HgAu₃ [Pm3̄m] by DFT (PBEsol) → conventional cell volume (Z = 1) 71.16 Å³
Hf₁₁N₁₅ [C2/m] by r2SCAN meta-GGA → volume of the conventional unit cell 699.4 Å³, number of formula units Z 2
WCr3O8 [Cmmm] by MACE-MPA-0 (machine-learned potential) → unit cell volume 258.1 Å³, number of formula units Z 2, volume per atom 10.76 Å³
Pb6Se5Te [P-3m1] by MS2 → unit cell volume (12 atoms) 352.9 Å³
ordered Sn₀.₄Ge₀.₆S₀.₂Te₀.₈ [Cm] by optB86b-vdW → unit cell volume (20 atoms) 559.4 Å³
β-GaSe [P63/mmc] by DFT-LDA → conventional cell volume 191.9 Å³, number of atoms in the cell 8, volume per atom 23.99 Å³
ordered Mg₀.₂₅Cd₀.₇₅S₀.₇₅Se₀.₂₅ [Fmmm] by HSE06 hybrid DFT → unit cell volume 1303 Å³, number of atoms in the cell 64
ZnCdGeSe4 [I-4] by PET-MAD-S 1.6 (machine-learned potential) → unit cell volume 371.8 Å³, number of formula units Z 2, volume per atom 26.56 Å³
Sn₇C [Pm] by r2SCAN meta-GGA → cell volume V (Z = 1) 237.3 Å³
Sr₃Ba₃P₃I₂Cl [Cm] by r2SCAN meta-GGA → cell volume V (24 atoms) 870.4 Å³, volume per atom 36.27 Å³
Cu₅Hg [P6̄2m] by DFT (PBEsol) → unit cell volume 76.79 Å³, number of formula units Z 1
NaLaHf2O6 [P4/mmm] by DFT (PBEsol) → cell volume 134.1 Å³, number of atoms in the cell 10